Simulation summary

crystal & symmetry & system & theory & mean radial shift ⟨Δr⟩ of the defect's first neighbours (negative if inward) [Å] & maximum change in position of a host atom [Å] \\
\hline
Y4SeSTe4 & Imm2 & neutral Y vacancy (next to 1 S and 2 Se), 30-atom cell & r²SCAN & 0.208 & 2.288 \\